First-principles data

We ran r2SCAN with spin–orbit coupling on tetragonal CsPb₂Br₅ in No. 140 and found that its valence-band spin splitting is 0.00 meV, its valence-band spin-splitting coefficient α is 0.00 eV Å, its CB spin splitting is 0.00 meV and its conduction band spin splitting parameter αc is 0.00 eV Å.